At the r²SCAN+rVV10 level, SbSe (space group Imm2, orthorhombic) shows an energy above hull (E_hull) of 93 meV per atom, an energy of cohesion of 2.90 eV per atom, a DOS at the Fermi level of 0.03 per eV per atom, a Sommerfeld constant without mass enhancement of 0.16 mJ/(mol K²), a D_calc of 5.67 g/cm³ and a spin-orbit-corrected formation energy per atom of -0.145 eV per atom.
At the r²SCAN+rVV10 level, a-Se₅₅.₅₆Ge₂₂.₂₂Sb₂₂.₂₂ (remark: a learned potential made the glass) shows a vibrational entropy at room temperature of 5.08 k_B per atom and a zero-point energy of 24.8 meV per atom.
At the r²SCAN+U level, ZnNiF₄ (space group Cmmm, orthorhombic) shows an isochoric heat capacity CV at T = 50 K of 19.8 J/(mol K), an isochoric heat capacity CV at T = 100 K of 58.8 J/(mol K), an isochoric heat capacity CV at T = 200 K of 107.4 J/(mol K), an isochoric heat capacity CV at T = 298 K of 127.2 J/(mol K), an isochoric heat capacity CV at T = 600 K of 143.4 J/(mol K) and an isochoric heat capacity CV at T = 1000 K of 147.6 J/(mol K).
According to PET-OMAD-S (machine-learned potential), W₂IrPt (space group P4/mmm, tetragonal) has a S_298.15 of 144.88 J/(mol K).
According to PBEsol+DMFT, V₃Pt₅ (space group P4/mmm, tetragonal) has a γ of 19.576 mJ/(mol K²).
At the PET-MAD, harmonic, on a structure that the potential relaxed and DFT didn't level, BaTiP₂ (space group Pnma, orthorhombic) shows a first phononic band gap edge ratio from a machine-learned interatomic potential (upper/lower, 1 when there is no gap) of 1.07, a zero-point vibrational energy (ZPVE) from a machine-learning interatomic potential of 36.2 meV per atom and a vibrational entropy at 298 K by a learned potential of 127.2 J/(mol K).
At the r2SCAN level, MgRh₂Sn (space group Fm3̄m, cubic) shows an energy above hull (E_hull) of 0.0 meV per atom, an energy of cohesion of 4.63 eV per atom, a DOS at the Fermi level of 0.40 per eV per atom, a Sommerfeld constant without mass enhancement of 3.80 mJ/(mol K²), a D_calc of 9.34 g/cm³ and a spin-orbit-corrected formation energy per atom of -0.664 eV per atom.
At the r2SCAN level, CaAgAsO₄ (space group Cmcm, orthorhombic) shows an isochoric heat capacity CV at T = 50 K of 33.6 J/(mol K), an isochoric heat capacity CV at T = 100 K of 71.4 J/(mol K), an isochoric heat capacity CV at T = 200 K of 114.8 J/(mol K), an isochoric heat capacity CV at T = 298 K of 136.5 J/(mol K), an isochoric heat capacity CV at T = 600 K of 161.7 J/(mol K) and an isochoric heat capacity CV at T = 1000 K of 169.4 J/(mol K).
At the PBEsol+DMFT level, NbMo₂Si₆ (space group C222, orthorhombic) (-2% (001) biaxial strain) shows a γ of 7.101 mJ/(mol K²).
At the r2SCAN level, MgHf4S8 (space group C2/m) shows an energy above hull (E_hull) of 11 meV per atom, an energy of cohesion of 5.67 eV per atom, a DOS at the Fermi level of 0.33 per eV per atom, a Sommerfeld constant without mass enhancement of 10.1 mJ/(mol K²), a D_calc of 5.93 g/cm³ and a spin-orbit-corrected formation energy per atom of -1.757 eV per atom.
According to r2SCAN, SrPb₂IrO₆ (space group P2₁/c, monoclinic) has an energy above hull (E_hull) of 51 meV per atom, an energy of cohesion of 4.64 eV per atom, a DOS at the Fermi level of 0.04 per eV per atom, a Sommerfeld constant without mass enhancement of 1.0 mJ/(mol K²), a D_calc of 8.75 g/cm³ and a spin-orbit-corrected formation energy per atom of -1.436 eV per atom.
According to r2SCAN, Ba₃PdAg₂ (space group Pnma, orthorhombic) has an energy above hull (E_hull) of 11 meV per atom, an energy of cohesion of 3.02 eV per atom, a DOS at the Fermi level of 0.45 per eV per atom, a Sommerfeld constant without mass enhancement of 6.30 mJ/(mol K²) and a D_calc of 5.75 g/cm³.
According to PBEsol, CaCd2Sb2 (space group P-3m1) has a S_298.15 of 225.75 J/(mol K).
According to r²SCAN+rVV10, La₆RhTe₂ (space group P6̄2m, hexagonal) has an energy above hull (E_hull) of 13 meV per atom, an energy of cohesion of 5.04 eV per atom, a DOS at the Fermi level of 0.72 per eV per atom, a Sommerfeld constant without mass enhancement of 15.39 mJ/(mol K²), a D_calc of 7.26 g/cm³ and a spin-orbit-corrected formation energy per atom of -1.011 eV per atom.
At the first-order quasi-harmonic phonons in HSE06 (with r²SCAN's k-mesh correction) level, La₂W₂O₉ (space group P1̄, triclinic) shows a B_Reuss at room temperature from HSE06 of 89.4 GPa, an average linear CTE (300–1000 K, HSE06) of 7.5 ppm/K, an orientationally averaged CLTE at room temperature calculated with HSE06 of 6.6 ppm/K, an average Grüneisen parameter at room temperature (HSE06) of 0.77, a specific heat at constant pressure at room temperature calculated with HSE06 of 247 J/(mol K) and a thermal pressure coefficient γV at room temperature calculated with HSE06 of 1.78 MPa/K.
According to r2SCAN, In3VO6 (space group R-3) has an energy above hull (E_hull) of 38 meV per atom, an energy of cohesion of 4.90 eV per atom, a DOS at the Fermi level of 0.01 per eV per atom, a Sommerfeld constant without mass enhancement of 0.2 mJ/(mol K²) and a D_calc of 6.59 g/cm³.